Simulation summary

Q: What does r²SCAN give for TiLiRbO₃ (Cmcm)?
A: The volume of the unit cell is 316.6 Å³ and the number of formula units Z is 4.

Task: estimate the r2SCAN+rVV10 result for TiO3H4F2 (P-1).
Answer: volume of the unit cell 370.4 Å³, number of formula units Z 4 and volume per atom 9.260 Å³

Task: estimate the r²SCAN result for ZnCu₂Si₂ (C2/m).
Answer: volume of the unit cell 145.7 Å³ and number of formula units Z 2

Q: What does PET-OMat-S (machine-learned potential) give for CoIr2NiSi2 (I-4)?
A: The volume of the unit cell is 333.3 Å³ and the number of formula units Z is 4.

Task: estimate the PBE result for cubic GeSe.
Answer: volume of the unit cell 183.4 Å³, number of formula units Z 4 and volume per atom 22.93 Å³

Task: estimate the PBE result for β-CuPd.
Answer: volume of the unit cell 27.41 Å³, number of atoms in the cell 2 and volume per atom 13.71 Å³

Q: What does WC give for InBNAs (R3m)?
A: The volume of the unit cell (hexagonal axes, 12 atoms) is 180.9 Å³.

Task: estimate the HSE06 result for TlNaRb₂F₆ (Fm-3m).
Answer: volume of the unit cell 699.2 Å³, number of atoms in the cell 40 and volume per atom 17.48 Å³

Task: estimate the r²SCAN result for La₃TlO₆ (Ia-3).
Answer: volume of the unit cell 1411 Å³ and number of atoms in the cell 80

Q: What does MACE-MPA-0 (machine-learned potential) give for ordered Sn₀.₅Ge₀.₅O₂ (P-42₁m)?
A: The volume of the unit cell (12 atoms) is 133.3 Å³.

Task: estimate the r²SCAN result for PtMo (Pmma).
Answer: volume of the unit cell 60.52 Å³ and number of formula units Z 2

Q: What does r²SCAN give for Pd₂NiTe₂ (Ibam)?
A: The volume of the unit cell (Z = 4) is 373.4 Å³ and the volume per atom is 18.67 Å³.

Q: What does SevenNet-l3i5 (machine-learned potential) give for Mg6SiGe3 (Immm)?
A: The volume of the unit cell (40 atoms) is 797.1 Å³.

Q: What does optB88-vdW give for Sc₂S₂Se (Immm)?
A: The volume of the unit cell (Z = 2) is 228.1 Å³ and the volume per atom is 22.81 Å³.

Task: estimate the r2SCAN+rVV10 result for WSn₃Se₈ (R-3m).
Answer: volume of the unit cell (hexagonal axes, 36 atoms) 934.6 Å³

Q: What does rVV10 give for C₇Cl₉N (Fdd2)?
A: The volume of the unit cell is 2684 Å³ and the number of atoms in the cell is 136.